HSE06 gives Mg3Pt2Au (No. 123) (-0.75% biaxial strain in the (110) plane) a frequency of the lowest Γ-point optical mode (negative values denote imaginary frequencies) of 59.51 cm-1.
r²SCAN+rVV10 predicts that ZrSeS on Mo0.75W0.25Se2 has an interlayer adhesion energy of 15.57 meV/Å^2, a van der Waals gap of 3.398 Å and an interfacial dipole step ΔV of 0.085 eV.